First-principles data

Formula & Space group & Method & DOS within ~0.2 eV of E_F [states/eV per atom] & Mean magnitude of the group velocity on the Fermi surface [10⁵ m/s] \\
\hline
NbN (niobium nitride) & P63mc & DFT (PBEsol) & 0.300 & 3.266 \\